First-principles data

## nabimusaite (KCa₁₂Si₄O₁₈(SO₄)₂F)
r²SCAN results
G-modulus: 49.3 GPa
Young's modulus of elasticity: 126 GPa
Poisson's ratio (μ): 0.27
density: 3.08 g/cm3
bulk modulus −V(∂P/∂V): 91.0 GPa
universal elastic anisotropy index: 0.15
measured: density = 2.92 g/cm³ (nabimusaite, trigonal, directly measured)

## B1 Ca3 N3 [P4/mmm], substitutional Fe on the Ca site, site 1a at 0 0 0
r2SCAN with HSE06 band edges results
0–0 transition energy for hole capture starting from charge state 0: 0.80 eV
classical energy barrier for hole capture by multiphonon emission at charge 0: 0.00 eV

## amorphous Si₀.₆La₀.₂₄B₀.₁₆OxNy (N/(N+O) = 0.45)
r2SCAN+rVV10 results
remark: a learned potential made the glass
high-frequency relative permittivity (ε∞): 3.55
static dielectric constant ε0: 11.2

## YCu₅(101̄0) [P6/mmm]/RuAl(100) [Pm3̄m]
r2SCAN+rVV10 results
separation work: 3.98 J/m2
closest atomic contact across the interface: 2.46 Å
work function difference (YCu₅ minus RuAl): -1.10 eV

## Mn3 Pd2 [C2/m]
r2SCAN+rVV10 results
G-modulus: 67 GPa
Young's modulus of elasticity: 171 GPa

## Al1 In2 N5 Sc2 [R3m]
EV93 results
me*: 0.65 mₑ

## Pd5 Te1 [C2/m]
r²SCAN results
single-crystal elastic constant C44: 52.8 GPa
single-crystal elastic constant C55: 27.4 GPa
single-crystal elastic constant C66: 50.5 GPa
single-crystal elastic constant C15: 0.3 GPa
single-crystal elastic constant C25: 9.1 GPa
single-crystal elastic constant C35: 4.3 GPa

## Al3 B1 N2 P2 [Cm]
r²SCAN results
lowest optical-branch frequency at the BZ center (negative for an imaginary mode): 162.2 1/cm

## P2TeO7 [P-1], at 600 K
r2SCAN+rVV10 results
phonon frequency at 50% of cumulative κ_lat (grain size 100 nm): 66 1/cm
phonon frequency at 90% of cumulative κ_lat (grain size 100 nm): 487 1/cm

## Pd8 Sn1 Te2 [C2/m]
r²SCAN results
ħω_p (intraband, unscreened): 3.69 eV
minimum principal-axis bare plasma energy ħω_p,min: 2.91 eV
position of the lowest plasmon resonance: 13.35 eV
plasmonic figure of merit −ε′/ε″ at 633 nm: 0.44
percentage of solar radiation absorbed by an opaque slab: 37 %
VLT (10 nm film): 27 %

## 1:2 ordered perovskite barium calcium niobate
r²SCAN results
formation enthalpy: -3.25 eV atom⁻¹

## C7H8Br2 [P-1]
r2SCAN+rVV10 results
rate of change of the band gap with pressure: -82.3 meV/GPa
computed hydrostatic deformation potential of the gap (dE_g/dlnV): 0.80 eV
computed direct-gap volume deformation potential aV: 0.20 eV
bulk modulus −V(∂P/∂V): 9.8 GPa